Crystal  Symmetry  Functional  Remark  Enthalpy of formation [eV/atom]  measured
BeSrRb₂H₆  P2₁, No. 4  r2SCAN meta-GGA  -  -0.42  -
RuCu₃O₅  P2/m, No. 10  r2SCAN meta-GGA  -  -0.87  -
In₂Ru  P4/mmm, No. 123  r2SCAN meta-GGA  -  -0.17  -
Pb3LaSe4  Cmmm  MS-B86bl  doubtful: it includes the strain energy of another functional's geometry  -0.83  -
Ti2AlC MAX phase  P63/mmc  PET-OMAD-S (machine-learned potential)  -  -0.76  -
U₆CN₅  C2/m, No. 12  r2SCAN meta-GGA  -  -1.31  -
scheelite-type BaWO4  I41/a  revPBE  -  -2.57  formation enthalpy -407.7 kcal/mol, or -2.947 eV/atom (298 K)
PtNi₇Si₄  I4̄2m, No. 121  PET-OMat-S (machine-learned potential)  -  -0.44  -
GaRh₃Y₄  Pmm2, No. 25  r2SCAN meta-GGA  -  -0.80  -
PdRhBa₆  P3̄1c, No. 163  r2SCAN meta-GGA  -  -0.27  -
Li₆SeS₃  R3̄, No. 148  r2SCAN meta-GGA  -  -1.25  -
HfBaP₂  R3̄m, No. 166  HSE06 hybrid DFT  -  -1.27  -
Cu₂SrK₂Ge₂Se₆  C2, No. 5  r2SCAN+rVV10  -  -0.90  -
LaAgPt2Al2  Cccm  r2SCAN+SOC  -  -0.85  -
AgAsN₂  I4̄2d, No. 122  HSE06 hybrid DFT  -  0.57  -
Hf6InAl  P4/mmm  r2SCAN meta-GGA  -  -0.21  -
Ca2CuTcO6  P21/c  r2SCAN+U  -  -2.21  -
AgV₂O₁₀P₂  P2₁/c, No. 14  r2SCAN+U  -  -2.24  -
Pd₂MnMg  P4/mmm, No. 123  r2SCAN meta-GGA  -  -0.60  -
C₁₆H₁₆O₂  P2₁/c, No. 14  r2SCAN+rVV10  -  -0.13  -
CrLi₂F₆  P2₁/c, No. 14  r2SCAN+U  -  -2.95  -
Sn₂Ga₂Mg₄CaSr  Amm2, No. 38  BEEF-vdW  -  -0.36  -
Ni₆OF₁₁  Amm2, No. 38  r2SCAN+U  -  -2.15  -
CeCm₄N₅  R3̄m, No. 166  r2SCAN meta-GGA  -  -1.60  -